DFT results

Compound; Symmetry; Method; Result
Pb2Pa2O7; Cmmm; r²SCAN; unit cell volume (22 atoms) 340.6 Å³
cubic perovskite BaTiO3; -; PBE; unit cell volume (5 atoms) 65.96 Å³
Mn12Si5; R32; r²SCAN; "unit cell volume (hexagonal axes) 674.8 Å³; number of formula units Z 3; volume per atom 13.23 Å³"
La2Pd4AsP3; P-4m2; r²SCAN; "unit cell volume 184.3 Å³; number of formula units Z 1; volume per atom 18.43 Å³"
RuPdTi2Ge4; Pm; PBEsol; "unit cell volume 126.3 Å³; number of atoms in the cell 8"
Sc2Au2CuAg; I4/mmm; PBEsol; "volume of the conventional unit cell (24 atoms) 410.4 Å³; volume per atom 17.10 Å³"
Mg14SiAs; Amm2; PBE; volume of the unit cell (32 atoms) 696.1 Å³
CaMg4SiSb2; R-3m; r²SCAN; unit cell volume (hexagonal axes, Z = 3) 616.8 Å³